Computed values

| compound | space group | functional | highest mode slope [cm-1/GPa] | highest mode Gruneisen parameter | least Gruneisen parameter of modes from 50 cm-1 | bulk modulus [GPa] |
|---|---|---|---|---|---|---|
| SrHf(PO4)2 | C2/m | r2SCAN | 4.0 | 0.19 | -2.3 | 59 |